With DFT-r2SCAN, we obtain for a RhZr5(100) slab (space group Cmcm) a surface energy of 1.74 J/m².

Calculations on HgK2S2 (space group Pbcm) with r2SCAN+rVV10 yield a K0 of 20 GPa.

With DFT-r2SCAN, we obtain for MgTi2O10P2 (space group P2_1/c) an rms displacement of Mg along the a axis at 298 K of 0.087 angstrom, a b-axis RMS displacement of Mg at 298 K of 0.073 angstrom, a r.m.s. amplitude of thermal vibration of Mg along the c-axis at T = 298 K of 0.082 angstrom, an rms displacement of Ti along the a axis at 298 K of 0.063 angstrom, a b-axis RMS displacement of Ti at 298 K of 0.065 angstrom and a r.m.s. amplitude of thermal vibration of Ti along the c-axis at T = 298 K of 0.064 angstrom.

With DFT-r2SCAN, we obtain for ScAsO3 (space group C2/c) a modulus of elasticity in shear of 46.4 GPa, a Young modulus of 117 GPa, a Poisson coefficient of 0.26, a density of 4.08 g cm⁻³, a bulk modulus B of 78.3 GPa and a universal elastic anisotropy index of 0.54.

With DFT-r2SCAN, we obtain for Rh9Y4Si5 (space group R-3m) an yttrium 4d density of states at the Fermi energy per eV per yttrium atom of 0.45, a rhodium 4d density of states at the Fermi energy per eV per rhodium atom of 0.33 and a silicon 3p density of states at the Fermi energy per eV per silicon atom of 0.28.

Calculations on TlRb2CsBr4 (space group P2/m) with r2SCAN+rVV10 yield an electron effective mass m* of 0.67 m_0.

Calculations on MgPt2Zn3 (space group P6/mmm) with DFT-r2SCAN yield an imaginary part of the dielectric constant due to interband transitions at 0.5 eV of 69, an imaginary part of the dielectric constant due to interband transitions at 0.75 eV of 29, an imaginary part of the dielectric constant due to interband transitions at 1 eV of 26, an imaginary part of the dielectric constant due to interband transitions at 1.25 eV of 20, an imaginary part of the dielectric constant due to interband transitions at 1.5 eV of 18 and an imaginary part of the dielectric constant due to interband transitions at 2 eV of 13.

Calculations on non-crystalline Zn0.59In0.23Si0.18O1.295 with r2SCAN with HSE06's shift (remark: a learned potential made the glass) yield an index of refraction at 633 nm of 1.923.

Calculations on SnTiZr2O8 (space group C222) with DFT (LDA) (remark: doubtful: it includes the strain energy of another functional's geometry) yield a ΔEf of -3.21 eV per atom.

Calculations on C6H3ClN2O5 (space group P2_1) with r2SCAN+rVV10 yield a C 2p PDOS per atom integrated over occupied states of 2.5, a carbon 2p band centre (filled states only, valence band top at zero) of -5.34 eV, a H 1s PDOS per atom integrated over occupied states of 0.5, a hydrogen 1s band centre (filled states only, valence band top at zero) of -6.56 eV, an O 2p PDOS per atom integrated over occupied states of 4.4 and an oxygen 2p band centre (filled states only, valence band top at zero) of -4.19 eV.

Calculations on LaYPt2 (space group Amm2) (-0.8% biaxial strain in the (001) plane) with MACE-MPA-0 (machine-learned potential) yield a lowest optical phonon frequency at Γ (imaginary shown as negative) of 63.60 cm-1.

With r2SCAN+rVV10, we obtain for AgBi(IO3)4 (space group Cc) an energy above the convex hull of 3 meV atom⁻¹, a cohesive energy of the solid of 3.07 eV per atom, a density of 6.10 g cm⁻³ and a formation energy with SOC of -0.480 eV per atom.

Calculations on CuNi2Sr (space group R3m) with DFT-r2SCAN yield a product of resistivity and electron mean free path along the least favourable axis of 33.5 ×10⁻¹⁶ Ω m² and a charge-current spin polarization Pj of 42 %.

Calculations on Au2Zr (space group I4/mmm) with MACE-MPA-0 (machine-learned potential) yield a cell volume per atom of 19.2 Å3/atom.

With DFT-r2SCAN, we obtain for (11-21)-oriented Er3Si5 contact on (001)-oriented silicon, with antimony substituted for silicon at the interface (1.69×10¹⁴ per cm²) (remark: a nearly equal site gives another shift; the reference site may not be converged; a lone dopant may differ; an idealized interface; this method failed its lab check) an E(impurity at interface) − E(impurity in bulk Si) of -1.44 eV, a segregation energy from bulk Er3Si5 of -0.40 eV and an energy to move the dopant from the silicon interior to the Er3Si5 interior of -1.04 eV.

Calculations on n-type carriers in AlCaH5 (space group P2_1/c) with r2SCAN with spin–orbit coupling yield a 600 K Seebeck coefficient when doped to 1e+18 carriers per cubic centimeter of -552 uV/K, a 600 K Seebeck coefficient when doped to 1e+19 carriers per cubic centimeter of -355 uV/K and a 600 K Seebeck coefficient when doped to 1e+20 carriers per cubic centimeter of -171 uV/K.